Calculated properties

1. silver (Ag): LDA unit cell volume (4 atoms) 64.08 Å³, volume per atom 16.02 Å³
2. WMoGe₂Si₂ (P4/mmm): r2SCAN unit cell volume 85.21 Å³, number of formula units Z 1
3. La₂Ni₂I (P2/m): r2SCAN unit cell volume (Z = 4) 530.0 Å³
4. Mn₂Sb₃ (R-3c): PBEsol unit cell volume (hexagonal axes, Z = 6) 595.7 Å³